{"formula": "α-tin monosulfide", "sg": "No. 62", "xc": "the study of doping limits (r²SCAN+rVV10, against HSE06's band edges)", "n-type doping limit below the conduction-band bottom [eV]": 0.08, "p-type doping limit above the valence-band top [eV]": -0.44}